G0W0 with spin-orbit coupling predicts that As12 Pb1 Sb4 Si8 Zn7 (space group P1) has a theoretical band gap of 0.5 eV.